Computed values

- ScPb₂TaO₆ (scandium lead tantalum oxide) in Amm2: DFT-PBEsol volume of the unit cell 272.6 Å³, number of formula units Z 2
- Ti₃C₂N in Immm: DFT-r2SCAN volume of the unit cell 118.8 Å³, number of formula units Z 2
- BaSrZr₂O₆ (barium strontium zirconium oxide) in Amm2: rigid-ion Morse (force field) (remark: doubtful) volume of the unit cell 291.5 Å³, number of formula units Z 2, volume per atom 14.58 Å³
- AgLiTcCl6 in R3: optB88-vdW volume of the unit cell (hexagonal axes, Z = 3) 596.3 Å³
- L12 Fe₃Ge: DFT-r2SCAN volume of the unit cell (4 atoms) 49.23 Å³
- TaZrSi (tantalum zirconium silicide) in Fmmm: r2SCAN+SOC volume of the unit cell 417.1 Å³, number of atoms in the cell 24
- Ga2AlBSb4 in P3m1: DFT (LDA) volume of the unit cell (Z = 1) 202.1 Å³, volume per atom 25.26 Å³
- NiAs-type AlAs: DFT-r2SCAN volume of the unit cell 72.28 Å³, number of formula units Z 2
- D022 VAl₃: r2SCAN+D3(BJ)-ATM volume of the unit cell (8 atoms) 114.2 Å³
- Mg-Pd-Ag compound MgPd₃Ag₂ in P-3m1: PET-OMat-S (machine-learned potential) volume of the unit cell (Z = 1) 98.15 Å³
- Cs₂KVBr₆ (cesium potassium vanadium bromide) in Fm-3m: MACE-MPA-0 (machine-learned potential) volume of the unit cell 1526 Å³, number of formula units Z 4
- SbTe₂ in C2/m: DFT-r2SCAN volume of the unit cell (Z = 4) 419.0 Å³
- Cr(SO4)(OH) in Cc: DFT-PBE volume of the unit cell 349.1 Å³, number of formula units Z 4
- Ga₄AsP₃ in Cm: PET-OMAD-S (machine-learned potential) volume of the unit cell 331.6 Å³, number of atoms in the cell 16
- Ca12Ni2Sn3 in I4/mmm: DFT-r2SCAN volume of the unit cell (Z = 2) 1029 Å³, volume per atom 30.27 Å³
- Ba₂MgTaO₆ (barium magnesium tantalum oxide) in Fm-3m: r2SCAN+rVV10 volume of the unit cell (Z = 4) 544.8 Å³